Simulation summary

We ran r2SCAN on monoclinic HgSnS in No. 11 (remark: only rough, in a semimetal) and found that its ratio of the two largest principal plasma energies (smaller/larger) is 0.67.
We ran r2SCAN on hexagonal KAuTe in No. 194 (remark: only rough, in a semimetal) and found that its ratio of the two largest principal plasma energies (smaller/larger) is 1.